HSE06 gives CdCoO2 in P4/mmm, No. 123 (remark: another spin order may be lower) a magnetic moment per formula unit of 3.0 μB.